We ran r2SCAN, quasi-harmonic to first order, at constant pressure, with the electrons' part, if any on V₃Co (Pm3̄n, #223) and found that its r2SCAN-calculated heat capacity Cp at room temperature is 92.4 J/(mol K).